Simulation summary

| Compound | Space group | Functional | Calculated band gap [eV] |
|---|---|---|---|
| Ag1 Al2 Y5 | I4/mcm | r2SCAN meta-GGA | 0.0 |
| F2 N2 Y3 | R3̄m | r2SCAN+D4 | 0.0 |
| BiGeTe3 | R-3 | HSE06 hybrid DFT | 0.6 |
| Ni1 O6 Sr2 Ta1 | Fm3̄m | HSE06 hybrid DFT | 0.0 |